| crystal | symmetry | theory | remark | formation energy [eV/atom] | observed |
|---|---|---|---|---|---|
| strontium lead copper oxide (SrPbCu₄O₆) | C2/m, No. 12 | PBEsol+D3 | doubtful: it includes the strain energy of another functional's geometry | -1.00 | - |
| In2Ge2Ga2Te3Se3 | Amm2 | WC | doubtful: it includes the strain energy of another functional's geometry | -0.28 | - |
| cadmium gallium oxide (Cd₃GaO₄) | I4̄2m, No. 121 | r2SCAN | - | -1.38 | - |
| intermetallic Hf₂RuAu₆ | C2/m, No. 12 | r2SCAN | - | -0.40 | - |
| CaZn2GaAl | Imm2 | HSE06 | doubtful: it includes the strain energy of another functional's geometry | -0.32 | - |
| spinel HgCr₂S₄ | - | rVV10 | - | -0.59 | - |
| intermetallic HfRhPt₄ | C2/m, No. 12 | r2SCAN | - | -0.70 | - |
| intermetallic BaPt₄Zn₉ | I4/mcm, No. 140 | r2SCAN | - | -0.54 | - |
| intermetallic NiAl₅ | P3̄m1, No. 164 | MACE-MPA-0 (machine-learned potential) | - | -0.15 | - |
| intermetallic Hf₃Fe₄Ga | R3̄m, No. 166 | r2SCAN | doubtful | -0.08 | - |
| Ca₆PS₄ | Cmcm, No. 63 | r2SCAN | - | -2.04 | - |
| intermetallic InBi₃ | C222, No. 21 | r2SCAN+rVV10 | - | 0.05 | - |
| intermetallic Ag₂Au₆Al | Immm, No. 71 | PBEsol | - | -0.14 | - |
| tetragonal BiOBr | - | r2SCAN0 | - | -1.19 | formation enthalpy -297 kJ/mol |
| Li3BiTe4 | I4/mmm | PBEsol | - | -0.46 | - |
| sodium uranium tin sulfide (Na₃USn₂S₆) | C2/m, No. 12 | r2SCAN | - | -1.21 | - |
| intermetallic Mn₃Ni₉Ga₄ | P4/mmm, No. 123 | r2SCAN | - | -0.35 | - |
| calcium tungsten oxide (CaWO₄) | I4₁/a, No. 88 | PBEsol | - | -2.70 | formation enthalpy -392.5 kcal/mol (298 K) |
| KNaZnCdSbP | P3m1 | LDA | - | -0.34 | - |
| ZnCr2O4 | Fd-3m | revPBE+D3 | - | -1.78 | formation enthalpy -1548.1 kJ/mol (298 K) |
| Rb₄(O₂)₂Cl | P2/m, No. 10 | r2SCAN+rVV10 | - | -1.28 | - |
| potassium gallium oxide (KGaO₂) | P3̄m1, No. 164 | PBEsol | - | -1.75 | - |
| hexagonal GeSb4Te7 | P-3m1 | r2SCAN+D4 | - | -0.11 | formation enthalpy -135.32 kJ/mol (layered tetradymite-like, 298 K, silver-saturated, extrapolated from 455-505 K, EMF of galvanic cells) |
| intermetallic Ni₅RuPt₄ | P4/mmm, No. 123 | r2SCAN | - | -0.06 | - |